According to r²SCAN+rVV10, lead sulfide (space group Cmcm) (at p = 8 GPa) has a maximum distance from Pb to its first-shell neighbors of 2.879 angstrom and a ΔV/V of -12.44 %.

At the r²SCAN level, Ag2CdPbS2Se2 (space group Fmm2) shows a maximum distance from Pb to its first-shell neighbors of 2.661 angstrom.